First-principles data

According to r2SCAN, SrAg2Au3 in Cmcm has an ε2^inter(3 eV) of 5.9 and an ε2^inter(5 eV) of 4.6.

At the r2SCAN level, CaMgGa in Pnma shows an ε2^inter(0.5 eV) of 55, an ε2^inter(0.75 eV) of 34, an ε2^inter(1 eV) of 25, an ε2^inter(1.25 eV) of 23, an ε2^inter(1.5 eV) of 23 and an ε2^inter(2 eV) of 22.

At the r2SCAN level, Sm2Zn6Ge3 in P-62m shows an ε2^inter(0.5 eV) of 7.1, an ε2^inter(0.75 eV) of 13, an ε2^inter(1 eV) of 22, an ε2^inter(1.25 eV) of 22, an ε2^inter(1.5 eV) of 26 and an ε2^inter(2 eV) of 40.

According to r2SCAN, CaPd3 in R-3m has an ε2^inter(0.5 eV) of 61, an ε2^inter(0.75 eV) of 43, an ε2^inter(1 eV) of 49, an ε2^inter(1.25 eV) of 36, an ε2^inter(1.5 eV) of 24 and an ε2^inter(2 eV) of 18.

At the r2SCAN level, Heusler ScPt2Al shows an ε2^inter(3 eV) of 5.8 and an ε2^inter(5 eV) of 8.8.

At the r2SCAN level, TiTa14Nb in Cmmm shows an ε2^inter(0.5 eV) of 59, an ε2^inter(0.75 eV) of 18, an ε2^inter(1 eV) of 12, an ε2^inter(1.25 eV) of 10, an ε2^inter(1.5 eV) of 8.4 and an ε2^inter(2 eV) of 6.2.

According to r2SCAN, Ti3Ir4In in P4/mmm has an ε2^inter(0.5 eV) of 29, an ε2^inter(0.75 eV) of 26, an ε2^inter(1 eV) of 31, an ε2^inter(1.25 eV) of 21, an ε2^inter(1.5 eV) of 20 and an ε2^inter(2 eV) of 24.

At the r2SCAN level, Zr2V3Fe in R-3m shows an ε2^inter(0.5 eV) of 64, an ε2^inter(0.75 eV) of 53, an ε2^inter(1 eV) of 45, an ε2^inter(1.25 eV) of 45, an ε2^inter(1.5 eV) of 43 and an ε2^inter(2 eV) of 30.